TiV3O8 (Cc) by r²SCAN+U -> Curie point 38 K, T$_{MF}$ 131 K, θ$_{CW}$ 124 K, magnon bandwidth W 130 meV
Cr3 V1 (No. 225) by r²SCAN (remark: may be wrong, to judge by measurements) -> Curie point 2550 K, T$_{MF}$ 3500 K, θ$_{CW}$ -6460 K, magnon bandwidth W 805 meV
Cr1 La1 Mg1 O6 Sn1 (No. 7) by r²SCAN+U -> Curie point 7.0 K, T$_{MF}$ 11 K, θ$_{CW}$ 11 K, magnon bandwidth W 3.7 meV, spin-wave exchange stiffness D 5.0 meV Å², micromagnetic exchange constant 0.05 pJ/m
Pt5 Rh3 (No. 123) by r²SCAN -> Curie point 424 K, T$_{MF}$ 726 K, θ$_{CW}$ 493 K, magnon bandwidth W 856 meV
Ce1 Mo1 O6 Zr1 (No. 102) by r²SCAN+U -> Curie point 33 K, T$_{MF}$ 41 K, θ$_{CW}$ 41 K, magnon bandwidth W 17 meV, spin-wave exchange stiffness D 63 meV Å², micromagnetic exchange constant 0.42 pJ/m
MgV5O12 (P1) by r²SCAN+U -> Curie point 29 K, T$_{MF}$ 216 K, θ$_{CW}$ 168 K, magnon bandwidth W 169 meV, spin-wave exchange stiffness D 40 meV Å², micromagnetic exchange constant 0.20 pJ/m
F5 O3 V4 (No. 8) by r²SCAN+U -> Curie point 150 K, T$_{MF}$ 765 K, θ$_{CW}$ 732 K, magnon bandwidth W 333 meV
Br16 Ge3 Mn5 (No. 8) by r²SCAN+U+rVV10 -> Curie point 20 K, T$_{MF}$ 48 K, θ$_{CW}$ -34 K, magnon bandwidth W 6.3 meV
Cr2 Mn1 Se4 (No. 227) by r²SCAN -> Curie point 194 K, T$_{MF}$ 302 K, θ$_{CW}$ 221 K, magnon bandwidth W 84 meV, spin-wave exchange stiffness D 53 meV Å², micromagnetic exchange constant 1.5 pJ/m
Sb2 V3 (No. 12) by r²SCAN -> Curie point 651 K, T$_{MF}$ 1350 K, θ$_{CW}$ -1630 K, magnon bandwidth W 698 meV